Computed values

Within PBEsol, Al3AsInP3 in Pmm2 is found to have a lowest zone-center optical phonon frequency (negative if imaginary) of 70.11 1/cm, a mean coefficient of linear thermal expansion at T = 300 K of 3.345 ×10⁻⁶ K⁻¹, a Grüneisen constant γ at 300 K of 0.486, an isobaric heat capacity C_p at T = 300 K of 172.48 J/(mol K) and an entropy (298.15 K) of 205.28 J/(mol K).

SnSi9 in I-4 was studied in PET-OMAD-S (machine-learned potential), where its lowest zone-center optical phonon frequency (negative if imaginary) equals 111.7 1/cm, its mean coefficient of linear thermal expansion at T = 300 K equals 2.347 ×10⁻⁶ K⁻¹, its Grüneisen constant γ at 300 K equals 0.353, its isobaric heat capacity C_p at T = 300 K equals 206.3 J/(mol K) and its entropy (298.15 K) equals 226.3 J/(mol K).

Within PBEsol, intermetallic Ta3In in P4/mmm is found to have a lowest zone-center optical phonon frequency (negative if imaginary) of 110.7 1/cm, a mean coefficient of linear thermal expansion at T = 300 K of 7.288 ×10⁻⁶ K⁻¹, a Grüneisen constant γ at 300 K of 1.673, an isobaric heat capacity C_p at T = 300 K of 98.72 J/(mol K) and an entropy (298.15 K) of 151.88 J/(mol K).

Within r2SCAN, intermetallic HfRuIrGa in F-43m is found to have a lowest zone-center optical phonon frequency (negative if imaginary) of 169.2 1/cm, a mean coefficient of linear thermal expansion at T = 300 K of 7.036 ×10⁻⁶ K⁻¹, a Grüneisen constant γ at 300 K of 1.916, an isobaric heat capacity C_p at T = 300 K of 95.92 J/(mol K) and an entropy (298.15 K) of 131.88 J/(mol K).

intermetallic Mg2PtAg in Fm-3m was studied in r2SCAN, where its lowest zone-center optical phonon frequency (negative if imaginary) equals 90.73 1/cm, its mean coefficient of linear thermal expansion at T = 300 K equals 16.21 ×10⁻⁶ K⁻¹, its Grüneisen constant γ at 300 K equals 2.075, its isobaric heat capacity C_p at T = 300 K equals 97.08 J/(mol K) and its entropy (298.15 K) equals 144.52 J/(mol K).

the magnesium copper silicide MgCuSi in P4/nmm was studied in PET-OMAD-S (machine-learned potential), where its lowest zone-center optical phonon frequency (negative if imaginary) equals 131.5 1/cm, its mean coefficient of linear thermal expansion at T = 300 K equals 15.85 ×10⁻⁶ K⁻¹, its Grüneisen constant γ at 300 K equals 1.558, its isobaric heat capacity C_p at T = 300 K equals 70.08 J/(mol K) and its entropy (298.15 K) equals 86.43 J/(mol K).

Within PBEsol, GaAl2PAs2 in Imm2 is found to have a lowest zone-center optical phonon frequency (negative if imaginary) of 90.83 1/cm, a mean coefficient of linear thermal expansion at T = 300 K of 4.254 ×10⁻⁶ K⁻¹, a Grüneisen constant γ at 300 K of 0.583, an isobaric heat capacity C_p at T = 300 K of 132.30 J/(mol K) and an entropy (298.15 K) of 164.16 J/(mol K).

Within PET-OMAD-S (machine-learned potential), AgBiBr2S in Cmcm is found to have a lowest zone-center optical phonon frequency (negative if imaginary) of 34.38 1/cm, a mean coefficient of linear thermal expansion at T = 300 K of 22.68 ×10⁻⁶ K⁻¹, a Grüneisen constant γ at 300 K of 1.790, an isobaric heat capacity C_p at T = 300 K of 124.90 J/(mol K) and an entropy (298.15 K) of 225.00 J/(mol K).

TaIrSi in F-43m was studied in PET-OMAD-S (machine-learned potential), where its lowest zone-center optical phonon frequency (negative if imaginary) equals 194.0 1/cm, its mean coefficient of linear thermal expansion at T = 300 K equals 6.707 ×10⁻⁶ K⁻¹, its Grüneisen constant γ at 300 K equals 1.782, its isobaric heat capacity C_p at T = 300 K equals 69.39 J/(mol K) and its entropy (298.15 K) equals 90.69 J/(mol K).

Within PET-OMAD-S (machine-learned potential), Al2SSi in I-42d is found to have a lowest zone-center optical phonon frequency (negative if imaginary) of 113.4 1/cm, a mean coefficient of linear thermal expansion at T = 300 K of 3.832 ×10⁻⁶ K⁻¹, a Grüneisen constant γ at 300 K of 0.462, an isobaric heat capacity C_p at T = 300 K of 85.24 J/(mol K) and an entropy (298.15 K) of 96.64 J/(mol K).

Within PET-OMAD-S (machine-learned potential), the scandium gallium nitride Sc2GaN3 in P-3m1 is found to have a lowest zone-center optical phonon frequency (negative if imaginary) of 117.1 1/cm, a mean coefficient of linear thermal expansion at T = 300 K of 9.973 ×10⁻⁶ K⁻¹, an α_⊥c(300 K) of 11.56 ×10⁻⁶ K⁻¹, an α_c at 300 K of 6.794 ×10⁻⁶ K⁻¹, a Grüneisen constant γ at 300 K of 2.034 and an isobaric heat capacity C_p at T = 300 K of 117.84 J/(mol K).

Within PET-OMAD-S (machine-learned potential), intermetallic Bi2Ir in Fm-3m is found to have a lowest zone-center optical phonon frequency (negative if imaginary) of 111.2 1/cm, a mean coefficient of linear thermal expansion at T = 300 K of 12.01 ×10⁻⁶ K⁻¹, a Grüneisen constant γ at 300 K of 2.283, an isobaric heat capacity C_p at T = 300 K of 75.30 J/(mol K) and an entropy (298.15 K) of 139.98 J/(mol K).

BCHfZr in P4/mmm was studied in PET-OMAD-S (machine-learned potential), where its lowest zone-center optical phonon frequency (negative if imaginary) equals 156.3 1/cm, its mean coefficient of linear thermal expansion at T = 300 K equals 7.897 ×10⁻⁶ K⁻¹, its α_⊥c(300 K) equals 7.285 ×10⁻⁶ K⁻¹, its α_c at 300 K equals 9.123 ×10⁻⁶ K⁻¹, its Grüneisen constant γ at 300 K equals 1.816 and its isobaric heat capacity C_p at T = 300 K equals 78.56 J/(mol K).

Within PBEsol, scandium monoselenide (ScSe) in P-6m2 is found to have a lowest zone-center optical phonon frequency (negative if imaginary) of 230.7 1/cm, a mean coefficient of linear thermal expansion at T = 300 K of 11.65 ×10⁻⁶ K⁻¹, an α_⊥c(300 K) of 12.29 ×10⁻⁶ K⁻¹, an α_c at 300 K of 10.38 ×10⁻⁶ K⁻¹, a Grüneisen constant γ at 300 K of 1.530 and an isobaric heat capacity C_p at T = 300 K of 49.26 J/(mol K).

marcasite-type FeSe2 in Pnnm was studied in PET-OMAD-S (machine-learned potential), where its lowest zone-center optical phonon frequency (negative if imaginary) equals 140.6 1/cm, its mean coefficient of linear thermal expansion at T = 300 K equals 9.141 ×10⁻⁶ K⁻¹, its Grüneisen constant γ at 300 K equals 1.457, its isobaric heat capacity C_p at T = 300 K equals 69.03 J/(mol K) and its entropy (298.15 K) equals 80.07 J/(mol K). In the lab, it shows a heat capacity of 72.9 J/(mol K) (298 K) and a standard entropy of 20.76 cal/(mol K) (ferroselite, 298 K).

the strontium rhodium aluminum silicide SrRhAl4Si2 in P4/mmm was studied in PBEsol, where its lowest zone-center optical phonon frequency (negative if imaginary) equals 98.72 1/cm, its mean coefficient of linear thermal expansion at T = 300 K equals 10.68 ×10⁻⁶ K⁻¹, its Grüneisen constant γ at 300 K equals 1.476, its isobaric heat capacity C_p at T = 300 K equals 181.92 J/(mol K) and its entropy (298.15 K) equals 207.68 J/(mol K).